DFT results

According to PBEsol+DMFT, monoclinic Ag2InTi in P2/m has a Sommerfeld coefficient γ of 8.800 mJ/(mol K²).
Experimentally, BiPd (P63/mmc) has a density of 11.88 g/cm³ (sobolevskite, X-ray density). Experimentally, BiPd (monoclinic, P21) has a Sommerfeld coefficient of 4.54 mJ/(mol K²) (single crystal, specific heat). At the r2SCAN level, hexagonal BiPd in P6_3/mmc shows a ΔE_hull of 0.0 meV per atom, a cohesion energy of 3.49 eV/atom, a D(EF) of 0.42 per eV per atom, a bare electronic specific heat coefficient γ of 1.98 mJ/(mol K²), a ρ_calc of 11.57 g/cm³ and a heat of formation with spin-orbit effects included of -0.243 eV/atom.